Formula  Method  Remark  log10 of the maximum achievable doping in cm⁻³
beryllium-doped GaP with a dopant concentration of 10^17.7 cm⁻³, annealed at 500 °C after growth at 700 °C, an anion share of 0.45 and a hydrogen partial pressure of 10^−2 bar  VASP (PBEsol with hybrid band edges)  in holes, at the solubility limit  18.66
CuAlO2, doped with 10^15 cm⁻³ Li, grown at 1100 °C with anion share 1 and copper share 0.5  VASP (PBEsol)  in holes, at the solubility limit  20.20
BP:Be ([Be] = 10^19.7 cm⁻³, growth temperature 1100 °C, anion share 0.29)  VASP (PBEsol)  in holes, at the solubility limit  19.77
4H-SiC grown at T = 1900 °C with anion share 1 and doped with Al to 10^19.3 cm^-3  HSE06 defect energies in mass action  in holes, at the solubility limit  18.85
WS2:Nb ([Nb] = 10^19.2 cm⁻³, growth temperature 1100 °C, anion share 0)  VASP (PBEsol with hybrid band edges)  in holes, at the solubility limit  19.21
WS2 with 30% WSe2, doped with 10^20.6 cm⁻³ Ta, grown at 1100 °C with anion share 0.7  VASP (PBEsol with hybrid band edges)  in holes, at the solubility limit  20.66
Be-doped (10^18.25 cm⁻³) GaAs alloyed with 40% GaP and grown at 900 °C with an anion share of 0.4  HSE (33% exact exchange) defect energies in mass action  in holes, at the solubility limit  19.63
Si, doped with 10^18.5 cm⁻³ B, grown at 1200 °C  Ours   (r2SCAN)  in holes, at the solubility limit  20.15
SnSe:Na ([Na] = 10^18.9 cm⁻³, growth temperature 570 °C, anion share 1)  Ours   (r2SCAN)  in holes, at the solubility limit  20.50
4H-SiC, doped with 10^17.8 cm⁻³ Al, grown at 1450 °C with anion share 1 and 10^−1 bar of hydrogen, annealed at 1200 °C  HSE06 defect energies in mass action  hydrogen from H2 or its compound with the anion, whichever gives it the lower chemical potential; in holes, at the solubility limit  17.98
Si:Ga (N_Ga = 10^17.1 cm⁻³, T_growth = 1200 °C)  VASP (PBEsol with hybrid band edges)  in holes, at the solubility limit  20.04
MgTe, doped with 10^17.65 cm⁻³ Li, grown at 680 °C with anion share 1  VASP (PBEsol)  in holes, at the solubility limit  17.01
GaAs:Zn ([Zn] = 10^19.3 cm⁻³, growth temperature 1000 °C, anion share 0.5)  HSE (33% exact exchange) defect and phase energies in mass action  in holes, at the solubility limit  20.22
BAs, doped with 10^18.9 cm⁻³ Si, grown at 825 °C with anion share 0 and 10^0 bar of hydrogen, annealed at 600 °C  Ours   (r2SCAN)  in holes, at the solubility limit  18.97
4H-SiC with aluminum and tin doping concentrations of 10^18.4 and 10^17.2 cm^-3, respectively, grown at 1650 °C, an anion share of 1 and a hydrogen pressure of 10^−1 bar  Ours   (r2SCAN)  hydrogen from H2 or its compound with the anion, whichever gives it the lower chemical potential; in holes, at the solubility limit  19.62
SiGe alloy (Ge fraction: 37%, dopant: Ga, doping level: 10^19.4/cm³, growth temperature: 750 °C)  HSE (25% exact exchange in Si, 33% in Ge) defect energies with mass action  in holes, at the solubility limit  19.82
GaSe, doped with 10^17.3 cm⁻³ Cd and 10^19.5 cm⁻³ Te, grown at 750 °C with anion share 0.85  VASP (PBEsol with hybrid band edges)  in holes, at the solubility limit  16.27
SnS:Na ([Na] = 10^18.4 cm⁻³, growth temperature 370 °C, anion share 1)  HSE (33% exact exchange) defect energies in mass action  in holes, at the solubility limit  19.33
CdTe with 50% ZnTe, doped with 10^20 cm⁻³ P, grown at 1000 °C with anion share 0 and 10^0 bar of hydrogen, annealed at 400 °C  VASP (PBEsol with hybrid band edges)  in holes, at the solubility limit  18.94
GaSb, doped with 10^18.6 cm⁻³ Zn, grown at 700 °C with anion share 1 and 10^−1 bar of hydrogen, annealed at 450 °C  VASP (PBEsol with hybrid band edges)  in holes, at the solubility limit  20.49
Ge with 25% Si, doped with 10^19.45 cm⁻³ Tl, grown at 900 °C  VASP (PBEsol with hybrid band edges)  in holes, at the solubility limit  15.99
MoTe2 with 10% MoSe2, doped with 10^20.2 cm⁻³ Nb, grown at 800 °C with anion share 0.6 and 10^−0.5 bar of hydrogen, annealed at 650 °C  VASP (PBEsol with hybrid band edges)  in holes, at the solubility limit  21.06
SnSe with 30% SnS, doped with 10^19.83 cm⁻³ Na, grown at 700 °C with anion share 1  VASP (PBEsol with hybrid band edges)  in holes, at the solubility limit  20.47
ZnTe:Sb ([Sb] = 10^17.4 cm⁻³, growth temperature 920 °C, anion share 0.65)  VASP (PBEsol with hybrid band edges)  in holes, at the solubility limit  17.37